Calculated properties

r2SCAN shifted to the HSE06 gap run on AmCs4O4 [C2/m] finished: long-wavelength index of refraction = 1.98, ε_∞ = 3.92, refractive index at 589 nm = 2.05, optical anisotropy Δn in the long-wavelength limit = 0.093, birefringence (λ = 589 nm) = 0.174, direct optical absorption onset E_onset at 1 μm⁻¹ = 1.86 eV
r²SCAN run on Mo5Mn4V [P4/mmm] finished: Poisson's ratio (Voigt–Reuss–Hill average) = 0.343, aggregate compressional wave velocity V_P = 6.543 km/s, aggregate shear-wave velocity V_S = 3.200 km/s, θ_D from elastic constants = 451.2 K
r²SCAN run on InTi2Zr2 [I4/mmm] finished: CIELAB lightness = 79, a* value = -3, b* coordinate in CIELAB colour space = 4, colour coordinate C* (CIELAB) = 5
GGA-PBEsol run on Al8CoHf2 [P4/mmm], Ti on the Hf site (TiHf), site fraction 1/8 finished: density of electronic states g(E) within roughly 0.4 eV on either side of the Fermi level = 0.397 states/eV per atom
r2SCAN+rVV10 run on CdC4N2H4Cl2 [C2/m] finished: upper limit of the phonon spectrum = 3197 cm-1, average phonon wavenumber = 921 cm-1, Debye temperature from the mean lattice vibrational frequency = 1766 K, largest gap in the vibrational density of states (VDOS) = 1551 cm-1, zero-point energy = 171.2 meV atom⁻¹, specific heat at constant volume at 298 K = 0.597 J/(g K)
r2SCAN with HSE06 band edges run on 4H-silicon carbide [P6_3mc], As on the Si site (AsSi), 2a site at (0, 0, 0) (remark: further charges may be stable) finished: trap depth E_c − E_t (+1/0) = 0.05 eV [experimental value: SiC (4H, P63mc): defect level below the conduction band = 127 meV (for As, donor, cubic site)]
r²SCAN run on Sc4Ni2PtCu [R-3m] finished: abs(C_Q) for Cu = 2.28 MHz, highest NQR transition frequency for Cu = 1.14 MHz
HSE06 + spin-orbit coupling run on ZnBeSi2As4 [I-4] finished: Seebeck coefficient S_a of the undoped material at 900 K = -103 μV K⁻¹, Seebeck tensor component S_cc at 900 K without doping = -102 μV K⁻¹